DFT results

| Compound | Space group | Case | Method | Remark | Defect formation energy with E_F halfway between the VBM and CBM [eV] |
|---|---|---|---|---|---|
| Ga2GeO5 | Cmcm | interstitial O, in the growth that favours it most | r2SCAN with HSE06 band edges | - | 3.69 |
| titanite-type CaAlTaO₅ | - | V_Ta, growth conditions giving the lowest defect formation energy | r2SCAN with HSE06 band edges | - | 6.32 |
| CaAs | P-62m | Si on As's site, site 2e at 0 0 0.29, in the growth that favours it most | r2SCAN+rVV10 with HSE06 band edges | further charges may be stable | 2.10 |
| Sc2O2S | P63/mmc | S on O's site, in the growth that favours it most | r2SCAN with HSE06 band edges | - | 2.31 |
| AgIn₅Se₈ | P4̄2m | Sr_Ag, growth conditions giving the lowest defect formation energy | r2SCAN+rVV10 with HSE06 band edges | - | 1.07 |
| KAg₅S₃ | P6̄2c | V_S, 6h site at (0.09, 0.87, 0.25), under the most favorable growth conditions for the defect | r2SCAN with HSE06 band edges | further charges may be stable | 1.49 |
| CsCuS₄ | P2₁2₁2₁ | V_Cu, growth conditions giving the lowest defect formation energy | r2SCAN+rVV10 with HSE06 band edges | From another starting structure this defect rearranged the whole cell, so a lower form exists, its energies are upper limits, and its levels may be wrong | 0.08 |
| Tl₂GeSe₃ | P1̄ | Se_Ge, growth conditions giving the lowest defect formation energy | r2SCAN+rVV10 with HSE06 band edges | - | 0.98 |
| Mg₂CdZnSe₄ | I4̄2m | Li_Zn, growth conditions giving the lowest defect formation energy | r2SCAN+rVV10 with HSE06 band edges | - | 0.30 |
| C16H14CuIN2S3 | P-1 | H vacancy, site 2i at 0.18 0.92 0.2, in equilibrium with the phases into which the crystal would decompose | r2SCAN+rVV10 with HSE06 band edges | further charges may be stable | 2.36 |
| Ge(SeO₃)₂ | Pa3̄ | Hᵢ, growth conditions giving the lowest defect formation energy | r2SCAN with HSE06 band edges | - | 0.82 |
| AgPS | Pnma | V_Ag, growth conditions giving the lowest defect formation energy | r2SCAN with HSE06 band edges | - | 0.37 |